Simulation summary

## Sn2ZnO5 [Cmcm], Al_Sn
r2SCAN with HSE06 band edges results
E(0/−) - E_VBM: 1.08 eV
E_CBM - E(0/−): 1.66 eV

## ordered Ba0.5Sr0.5Cl2 [P4/mmm], (110) biaxial strain, ε = +1.6%
DFT (LDA) results
m_h* (harmonic average over directions): 0.940 m₀
elastic strain energy: 3.596 meV atom⁻¹
avg. in-plane stress (+ = tension): 1.276 GPa

## SnCoCa [P4/nmm]
r2SCAN+rVV10 results
logarithmic derivative of the magnetic moment with respect to volume: 0.66
bulk modulus B: 55.1 GPa

## InAu3Pd7 [P1]
DFT-r2SCAN results
electron occupation of the 4d subshell per palladium atom: 9.4
barycentre of the filled part of the Pd 4d band referenced to the Fermi energy: -2.22 eV
electron occupation of the 5d subshell per gold atom: 9.7
barycentre of the filled part of the Au 5d band referenced to the Fermi energy: -4.08 eV
electron occupation of the 5s subshell per indium atom: 1.1
barycentre of the filled part of the In 5s band referenced to the Fermi energy: -6.39 eV

## NiLaN3 [C2/m]
DFT-r2SCAN results
energy above the convex hull: 48 meV atom⁻¹
E_coh: 5.17 eV atom⁻¹
D_calc: 4.98 g/cm³

## FrRb2Ag3As2 [R-3m]
DFT-PBEsol results
volume per atom: 29.9 Å³/atom

## SmPrRb2Se4 [P2/m]
r2SCAN+rVV10 results
distance between the nearest samarium and selenium atoms: 2.94 Å
distance between the nearest praseodymium and selenium atoms: 2.99 Å
distance between the nearest rubidium and selenium atoms: 3.41 Å

## PbBaTe2 [P4/mmm]
DFT (LDA) results
enthalpy of formation: -1.01 eV atom⁻¹

## Cs2IBr3F2 [I4mm]
DFT-r2SCAN results
excess enthalpy over a mechanical mixture of P4/mmm CsI2F and P4/mmm CsBr2F: -25.44 meV atom⁻¹

## TiTe5 [Cmmm]
AM05 results
magnetization M: 0.14 μB per atom

## HfPb2O4 [P42/mbc]
DFT-r2SCAN results
D_calc: 8.63 g/cm³
energy relative to competing phases: 16 meV atom⁻¹
E_coh: 5.66 eV atom⁻¹

## Bi2DyO4I [P4/mmm], Mg_Dy
DFT-HSE06 results
remark: 4f levels left out
E(0/−) - E_VBM: 0.01 eV
E_CBM - E(0/−): 2.15 eV